Within r²SCAN+rVV10, CdSn₂O₂BrCl (#8) is found to have a layer thickness between outermost nuclei of 3.84 Å, a layer spacing in the crystal of 6.59 Å and a shortest contact between layers of 3.82 Å.

Within r²SCAN+rVV10, BaSrZnGa (R3m) is found to have a layer thickness between outermost nuclei of 4.15 Å, a layer strain when freed of 1.1 %, a layer spacing in the crystal of 8.30 Å and a shortest contact between layers of 4.74 Å.

GaAlSe₃ (#36) was studied in r²SCAN+rVV10, where its layer thickness between outermost nuclei equals 7.16 Å, its layer spacing in the crystal equals 9.77 Å and its shortest contact between layers equals 3.92 Å.